First-principles data

Task: estimate the r²SCAN + SOC result for cascandite (CaHO$_9$ScSi$_3$).
Answer: bandgap (r2SCAN, SOC included) 5.85 eV

Task: estimate the r²SCAN+U+rVV10 result for C$_3$H$_9$F$_6$N$_3$O$_2$V$_2$ (110) (space group #17) (HF termination above HF and H$_2$F).
Answer: H surface-atom displacement along the outward normal, referenced to the slab center 0.25 Å and F surface-atom displacement along the outward normal, referenced to the slab center -0.20 Å

Task: estimate the DFT-PBEsol result for Al$_2$In$_3$P$_4$Sb (space group #44) (-1.6% uniaxial strain along [100]).
Answer: lowest zone-center optical phonon frequency (negative if imaginary) 38.61 cm-1

Task: estimate the DFT-r2SCAN result for Mg4Ga5Al2 (space group P2/m).
Answer: average partial charge on magnesium by Bader partitioning 1.54 e, average partial charge on gallium by Bader partitioning -1.01 e and average partial charge on aluminum by Bader partitioning -0.55 e

Task: estimate the DFT-r2SCAN result for CaRhIr2Ga4 (space group R-3m).
Answer: principal EFG component V$_{zz}$ at the Ca site -0.44 ×10²¹ V/m², Ca-site field-gradient asymmetry parameter 0.00, absolute value of the nuclear quadrupole coupling constant of calcium 0.433 MHz and position of the highest-frequency peak in the calcium NQR spectrum 0.093 MHz

Task: estimate the DFT-HSE06 result for Ti2NbWCo2 (space group I4/mmm).
Answer: DOS near E$_F$ (about ±0.4 eV) 0.630 states/eV per atom

Q: What does r²SCAN+rVV10 give for C$_{14}$H$_{14}$ClN (space group #2)?
A: The ratio of bulk modulus to shear modulus is 2.21, the speed of longitudinal sound waves is 3.67 km s⁻¹, the shear sound velocity is 1.95 km s⁻¹, the average sound velocity is 2.18 km s⁻¹, the characteristic Debye temperature Θ is 312 K and the glass limit of κ$_{lat}$ is 0.98 W/(m K).

Q: What does r²SCAN+rVV10 give for HoKTe$_4$ (001) (space group #125) (remark: 4f levels left out)?
A: The semilocal electron affinity χ = E$_{vac}$ − E$_C$ is 1.21 eV and the surface ionization potential (semilocal DFT) is 1.51 eV.

Q: What does DFT-HSE06 give for AlGa$_2$Mo (space group #139)?
A: The lowest zone-center optical phonon frequency (negative if imaginary) is 145.7 cm-1.

Q: What does r²SCAN+U give for MnRuO4 (space group I41md)?
A: The absolute value of the nuclear quadrupole coupling constant of ruthenium is 151 MHz and the position of the highest-frequency peak in the ruthenium NQR spectrum is 45.3 MHz.

Q: What does DFT-r2SCAN give for Pm(SeO3)F (space group P21/m)?
A: The volume per atom is 18.1 Å3/atom.

Q: What does DFT-HSE06 give for La$_3$S$_3$Se$_2$TeTl$_3$ (space group #8)?
A: The computed VBM–CBM gap is 2.39 eV.